Computed values

C₁₃H₁₈N₂O₇ (P1) by r2SCAN+rVV10 => energy spacing of the two uppermost valence bands 0.09 eV